Computed values

| Formula | Space group | Theory | Result |
|---|---|---|---|
| Ga3AsSb2 | Imm2 | RPBE | conventional cell volume (Z = 2) 352.6 Å³; volume per atom 29.38 Å³ |
| layered LiCoO2 | - | PET-OMat-S (machine-learned potential) | cell volume V (hexagonal axes) 97.61 Å³; number of formula units Z 3 |
| MgPb2SSe2 | P3m1 | PBEsol | cell volume V 148.5 Å³; number of atoms in the cell 6; volume per atom 24.75 Å³ |
| Zn2WCu12 | C2/m | PBEsol | unit cell volume (Z = 2) 360.5 Å³ |
| InAlSnCl6 | Pna21 | r2SCAN | cell volume V 1473 Å³; number of formula units Z 4 |
| bertrandite (Be4Si2O7(OH)2) | - | rev-vdW-DF2 | unit cell volume (Z = 4) 608.6 Å³ |
| Sr3SnSe | P3m1 | MACE-MPA-0 (machine-learned potential) | cell volume (5 atoms) 198.6 Å³ |
| SiGe7 | Pmm2 | r2SCAN | volume of the conventional unit cell 179.5 Å³; number of formula units Z 1; volume per atom 22.44 Å³ |
| Ga3PAs2 | Imm2 | PET-OMAD-S (machine-learned potential) | unit cell volume (12 atoms) 261.4 Å³ |
| V2Pd2C | R-3m | r2SCAN | conventional cell volume (hexagonal axes, 15 atoms) 185.4 Å³ |
| DyNiZn | P-62m | r2SCAN | cell volume V 156.2 Å³; number of atoms in the cell 9 |
| SrInClBr2 | P21/m | PBEsol | conventional cell volume (Z = 2) 323.7 Å³ |
| TaPd5 | Cmmm | r2SCAN | unit cell volume (12 atoms) 182.0 Å³; volume per atom 15.17 Å³ |
| Ag2InAsS4 | P1 | r2SCAN | volume of the conventional unit cell (Z = 1) 168.1 Å³ |
| Au3Al | Immm | r2SCAN+rVV10 | unit cell volume (Z = 2) 132.7 Å³; volume per atom 16.59 Å³ |
| Pb2MgS2Se | I4/mmm | r2SCAN | volume of the conventional unit cell (12 atoms) 298.6 Å³; volume per atom 24.89 Å³ |
| Rb3LiMn2InF11 | P4/nmm | r2SCAN+U | unit-cell volume (Z = 2) 518.4 Å³ |
| CdHgZn2S4 | P1 | r2SCAN | unit cell volume (16 atoms) 359.4 Å³; volume per atom 22.46 Å³ |
| RbHgScF6 | Amm2 | r2SCAN+rVV10 | unit cell volume (18 atoms) 334.4 Å³ |
| Gd4RuCd | F-43m | r2SCAN | unit cell volume (96 atoms) 2576 Å³; volume per atom 26.83 Å³ |
| V3Te | Pm-3n | r2SCAN-L | unit-cell volume (Z = 2) 117.4 Å³ |
| Os2Be | I4/mcm | PBEsol | conventional cell volume (Z = 4) 140.5 Å³ |
| YRuGeH | P4/nmm | r2SCAN | unit cell volume 121.4 Å³; number of formula units Z 2 |
| Cs2Li3F5 | P321 | r2SCAN | volume of the unit cell 190.7 Å³; number of formula units Z 1 |
| Ag3PS3 | R3c | r2SCAN | cell volume (hexagonal axes) 888.2 Å³; number of atoms in the cell 42 |
| MgTi2Pt2 | P4/mbm | PET-OMAD-S (machine-learned potential) | cell volume V (10 atoms) 165.3 Å³ |
| SrBiO3 | R3 | r2SCAN | unit cell volume (hexagonal axes) 493.2 Å³; number of atoms in the cell 30 |
| Ba2RuNbO6 | Fm-3m | SevenNet-l3i5 (machine-learned potential) | conventional cell volume 555.9 Å³; number of formula units Z 4 |
| Li3Zn2SbO6 | C2/m | r2SCAN | unit cell volume 230.4 Å³; number of atoms in the cell 24 |
| SrMg5As4 | P-3m1 | PET-OMat-S+D3(BJ) (machine-learned potential) | cell volume V (Z = 1) 224.0 Å³ |
| GeSi2 | P-3m1 | SCAN+rVV10 | unit cell volume (6 atoms) 123.6 Å³; volume per atom 20.60 Å³ |
| TiVSn2S8 | P-3m1 | rVV10 | cell volume V 255.6 Å³; number of atoms in the cell 12 |